## C2H8AgN2O4Re (space group P-1)
r²SCAN+rVV10 results
cell volume: 361.8 Å³
number of formula units Z: 2

## Ca2Pb2Te3S (space group I4/mmm)
MS0 results
cell volume: 505.2 Å³
number of formula units Z: 2
volume per atom: 31.57 Å³

## AlAgB4C4 (space group P2/m)
GGA-PBE results
cell volume: 96.87 Å³
number of formula units Z: 1

## Au-Ni-Bi compound Au6NiBi (space group P4/mmm)
GGA-PBEsol results
cell volume (Z = 1): 141.1 Å³

## Rh-Cu-Ag compound Rh4CuAg4 (space group Imm2)
r²SCAN results
cell volume (18 atoms): 270.8 Å³
volume per atom: 15.05 Å³

## Ba-Ca-Cd compound BaCaCd (space group P21/m)
PET-OMAD-S (machine-learned potential) results
cell volume (Z = 2): 237.4 Å³

## Li-Ag-In compound LiAg4In3 (space group P-1)
r²SCAN results
cell volume (16 atoms): 303.2 Å³

## Cr-Fe-Ir compound CrFeIr2 (space group I-4m2)
PET-OMat-S (machine-learned potential) results
cell volume (Z = 2): 102.6 Å³

## Ta-Pd compound Ta3Pd (space group Pm-3n)
rev-vdW-DF2 results
cell volume: 137.7 Å³
number of formula units Z: 2
volume per atom: 17.21 Å³

## V3C2N (space group C2/m)
PET-OMAD-S (machine-learned potential) results
cell volume (12 atoms): 103.8 Å³

## ScTe2Sb3Se (space group R3m)
MACE-MPA-0 (machine-learned potential) results
cell volume (hexagonal axes): 613.2 Å³
number of formula units Z: 3

## RbCaScN2 (rubidium calcium scandium nitride) (space group P-4m2)
GGA-PBE results
cell volume (Z = 1): 121.5 Å³

## Ag2In4Se7 (silver indium selenide) (space group C2)
r²SCAN+rVV10 results
cell volume: 729.3 Å³
number of formula units Z: 2

## α-PbO2-type germanium oxide
r²SCAN+D3(BJ) results
cell volume: 108.8 Å³
number of formula units Z: 4

## rock-salt calcium monoselenide (space group Fm-3m)
GGA-PBE results
cell volume: 211.4 Å³
number of atoms in the cell: 8

## Ca-Cd-Zn-Ga compound Ca2Cd4Zn3Ga (space group P-4m2)
GGA-PBEsol results
cell volume: 214.9 Å³
number of formula units Z: 1
volume per atom: 21.49 Å³

## Sc-Pd-Pt compound Sc4Pd3Pt (space group R-3m)
r²SCAN results
cell volume (hexagonal axes): 427.4 Å³
number of atoms in the cell: 24

## Sr2OTe (space group P4/nmm)
r²SCAN-L results
cell volume: 217.0 Å³
number of atoms in the cell: 8

## Hf-Mn-Rh compound Hf4MnRh3 (space group P4/mmm)
PET-OMAD-S (machine-learned potential) results
cell volume: 131.5 Å³
number of atoms in the cell: 8
volume per atom: 16.43 Å³

## La-Ni-Li compound LaNiLi (space group P-62m)
PET-MAD-S 1.6 (machine-learned potential) results
cell volume (9 atoms): 181.0 Å³
volume per atom: 20.11 Å³

## Ti-Ni-Pd compound TiNi2Pd (space group P4/mmm)
mBEEF results
cell volume (Z = 1): 49.79 Å³
volume per atom: 12.45 Å³

## Hf2Pb3C3Sn2 (space group R3m)
SevenNet-l3i5 (machine-learned potential) results
cell volume (hexagonal axes): 647.4 Å³
number of formula units Z: 3

## Fr5AuBr4 (space group I4/mmm)
PET-MAD-S 1.6 (machine-learned potential) results
cell volume (Z = 2): 993.7 Å³

## Re2C (space group P63/mmc)
r²SCAN results
cell volume: 69.00 Å³
number of formula units Z: 2